HSE06 gives RbNa2CeF6 (R3) a theoretical E_gap of 4.37 eV.

r2SCAN + SOC gives mobile holes (h⁺) in YAgF4 (P4/mmm) (remark: The holes are so heavy that they may hop rather than move in bands, which the calculation assumes) a thermopower at 900 K for a doping level of 1e+18 cm⁻³ of 908 μV/K, a thermopower at 900 K for a doping level of 1e+19 cm⁻³ of 710 μV/K, a thermopower at 900 K for a doping level of 1e+20 cm⁻³ of 511 μV/K and a thermopower at 900 K for a doping level of 1e+21 cm⁻³ of 312 μV/K.

r2SCAN predicts that CaIrGaSn (C2/m) has an elastic tensor component C46 of 3.8 GPa.

r2SCAN+U predicts that MgCoO3 (P-1) has a ⟨q_Bader⟩(Mg) of 1.76 e, a ⟨q_Bader⟩(Co) of 1.70 e and a ⟨q_Bader⟩(O) of -1.15 e.

r2SCAN+rVV10 gives GeAs2Te4 (R-3m) an elastic tensor component C11 of 103 GPa, an elastic tensor component C12 of 21.8 GPa, an elastic tensor component C13 of 24.5 GPa, an elastic tensor component C33 of 42.7 GPa, an elastic tensor component C44 of 29.7 GPa and an elastic tensor component C14 of 14.5 GPa.

r2SCAN gives Mg3ZnSTe3 (R3m) an electron effective mass m* of 0.19 m_e.

LDA predicts that Heusler Co2MnGa (Fm-3m) (+3% uniaxial strain along [111]) has a V/N of 11.0 Å3/atom.

r2SCAN + SOC predicts that electrons in the conduction band of AuInSnSe3 (Cmcm) (remark: The undoped crystal's own electrons and holes change the coefficient by 10 μV/K or more up to 10¹⁹ per cm³ at 600 K and up to 10¹⁹ at 900 K, and the second set's often at heavier doping and lower temperature too. Those values hang on the gap, and on giving electrons and holes the same relaxation time. r2SCAN usually makes a gap too narrow. HSE06 gives these bands a gap of 0.63 eV) has a peak τ-scaled power factor σS²/τ at 300 K of 9.5 ×10¹⁰ W/(m K² s), a peak τ-scaled power factor σS²/τ at 600 K of 26 ×10¹⁰ W/(m K² s) and a peak τ-scaled power factor σS²/τ at 900 K of 41 ×10¹⁰ W/(m K² s).

r2SCAN+rVV10 gives TlYIn2Br6 (R3) a Pugh ratio (K/G) of 3.44, a longitudinal sound velocity of 1.89 km/s, a transverse elastic wave velocity vt of 0.86 km/s, an average speed of sound of 0.97 km/s, a T_Debye of 89 K and a minimum phonon thermal conductivity of 0.19 W m-1 K-1.

r2SCAN gives BaIrAl2 (Cmcm) an interband part of Im ε(ω) at a photon energy of 0.5 eV of 47, an interband part of Im ε(ω) at a photon energy of 0.75 eV of 39, an interband part of Im ε(ω) at a photon energy of 1 eV of 38, an interband part of Im ε(ω) at a photon energy of 1.25 eV of 26, an interband part of Im ε(ω) at a photon energy of 1.5 eV of 14 and an interband part of Im ε(ω) at a photon energy of 2 eV of 6.7.

r2SCAN predicts that Ni14GeSb (P4/mmm) has a zz component of the Ge electric-field-gradient tensor in its principal axis system of 0.53 ×10²¹ V/m², a Ge quadrupolar asymmetry parameter ηQ of 0.00, a magnitude of the Ge quadrupole coupling constant of 2.53 MHz, a highest nuclear quadrupole resonance frequency of germanium of 0.422 MHz, a zz component of the Sb electric-field-gradient tensor in its principal axis system of 3.99 ×10²¹ V/m² and a Sb quadrupolar asymmetry parameter ηQ of 0.00.

r2SCAN predicts that the Dy2NiSn6(130) surface (Cmmm) (nonmagnetic calculation) has a WF of 4.35 eV.

r2SCAN predicts that LiAlC (Pnma) has a V/N of 10.0 Å3/atom.

r2SCAN gives Sc5Re2C7 (Cmmm) a theoretical E_gap of 0.00 eV.

r2SCAN + SOC gives Cs4InBr5 (I4) a valence-band spin splitting of 0.00 meV and a conduction-band spin splitting of 5 meV.

r2SCAN with HSE06 band edges predicts that the Vac_Sn defect in Ba4Sn3O10 (I4/mmm) (2a site at x = 0, y = 0, z = 0, growth conditions giving the lowest defect formation energy) has an E_form at the VBM (q = +4) of 3.19 eV, an E_form at the VBM (q = +1) of 4.91 eV, an E_form at the VBM (q = 0) of 6.17 eV, an E_form at the VBM (q = -1) of 7.75 eV, an E_form at the VBM (q = -3) of 10.82 eV and an E_form at the VBM (q = -4) of 12.57 eV.